DFT results

## Cs2(NO2)(NO3) (space group Ima2, #46)
HSE results
computed energy band gap: 4.25 eV

## Co4Al5Si (space group C2/m, #12)
r²SCAN results
single-crystal elastic constant C44: 77.5 GPa
single-crystal elastic constant C55: 97.5 GPa
single-crystal elastic constant C66: 70.3 GPa
single-crystal elastic constant C15: 9.1 GPa
single-crystal elastic constant C25: 3.5 GPa
single-crystal elastic constant C35: 0.9 GPa

## HfZrSb (space group Pnma, #62)
r²SCAN results
Fermi-level density of states: 0.75 per eV per atom

## NbVO5 (space group Pnma), (100) surface, ending in O over V
r²SCAN results
filled surface-state level above Ev: 0.14 eV
direction-averaged surface stress (tensile positive): -0.2 N/m

## Ag2HgGeTe3Se (space group Cm, #8), holes
HSE06 + spin-orbit coupling results
Seebeck coefficient (1e+18 cm⁻³ doping, 300 K): 330 uV/K
Seebeck coefficient (1e+19 cm⁻³ doping, 300 K): 165 uV/K
Seebeck coefficient (1e+20 cm⁻³ doping, 300 K): 82 uV/K
Seebeck coefficient (1e+21 cm⁻³ doping, 300 K): 44 uV/K

## LaNiAl (space group P21/c)
r²SCAN results
plasma frequency ωp: 2.18 eV
Fermi-surface rms average of vF: 3.22 ×10⁵ m/s
bulk resistivity × electron mean free path: 35.7 ×10⁻¹⁶ Ω m²
smallest principal plasma frequency: 1.85 eV
maximum plasma energy ħω_p: 2.68 eV
figure of merit ρλ along the optimal transport axis: 26.4 ×10⁻¹⁶ Ω m²

## Tl3TaSe4 (space group I-43m, #217)
r2SCAN and r2SCAN+rVV10 results
static εr: 17.6

## ZrPtCuAl (space group F-43m, #216)
r²SCAN results
single-crystal elastic constant C11: 196 GPa
single-crystal elastic constant C12: 153 GPa
single-crystal elastic constant C44: 38.2 GPa

## BiSeI (space group Pnma, #62), negative charge carriers (e⁻)
r2SCAN + spin-orbit coupling results
remark: The undoped crystal's own electrons and holes change the coefficient by 10 μV/K or more up to 10¹⁸ per cm³ at 900 K, and the second set's often at heavier doping and lower temperature too. Those values hang on the gap, and on giving electrons and holes the same relaxation time. r2SCAN usually makes a gap too narrow. HSE06 gives these bands a gap of 1.39 eV
Seebeck coefficient (1e+18 cm⁻³ doping, 300 K): -581 uV/K
Seebeck coefficient (1e+19 cm⁻³ doping, 300 K): -382 uV/K
Seebeck coefficient (1e+20 cm⁻³ doping, 300 K): -184 uV/K
Seebeck coefficient (1e+21 cm⁻³ doping, 300 K): -21 uV/K

## ordered YGa0.5Al2.5 (space group Cmcm, #63), spin-orbit: if heavy
r²SCAN results
phonon-limited resistivity at room temperature along the most conductive direction (r2SCAN, with any spin-orbit correction): 11.09 μΩ-cm
resistivity anisotropy ρ_max/ρ_min (r2SCAN, with any spin-orbit correction): 1.53
phonon contribution to the electrical resistivity at 77 K (Ziman formula): 1.75 μΩ-cm
temperature coefficient of the phonon-limited resistivity at room temperature (r2SCAN, with any spin-orbit correction): 0.381 % per K
r2SCAN Drude scattering time τ of electrons at room temperature, including any SOC correction: 17.0 fs
ħω_p (r2SCAN, incl. any SOC correction): 4.48 eV

## Er2O2Se (space group P-3m1, #164), negative charge carriers (e⁻)
HSE results
Seebeck coefficient (1e+18 cm⁻³ doping, 900 K): -653 uV/K
Seebeck coefficient (1e+19 cm⁻³ doping, 900 K): -455 uV/K
Seebeck coefficient (1e+20 cm⁻³ doping, 900 K): -262 uV/K
Seebeck coefficient (1e+21 cm⁻³ doping, 900 K): -101 uV/K

## Li2CaUF8 (space group I-4)
r2SCAN+U results
opposite-spin valence band edge below the VBM: 3.40 eV
absolute difference between majority- and minority-spin CBM energies: 1.04 eV